According to DFT (r2SCAN), AlRhZrO5 (aluminum rhodium zirconium oxide) [P21/c, no. 14] has an energy relative to the most stable decomposition products of 63 meV atom⁻¹ and an atomization energy per atom of 6.28 eV per atom. According to DFT (r2SCAN), intermetallic Pd4AuBi [C2/m, no. 12] (remark: with spin-orbit coupling) has an energy relative to the most stable decomposition products of 32 meV atom⁻¹. At the r²SCAN+rVV10 level, CdZn2TeSe2 [Cc, no. 9] shows an energy relative to the most stable decomposition products of 43 meV atom⁻¹. According to DFT (r2SCAN), Ti3VO6 [R-3] has an energy relative to the most stable decomposition products of 0 meV atom⁻¹ and a D(EF) of 0.20 per eV per atom. According to r²SCAN+rVV10, BaThO3 (barium thorium oxide) [R3c, no. 161] has an energy relative to the most stable decomposition products of 25 meV atom⁻¹.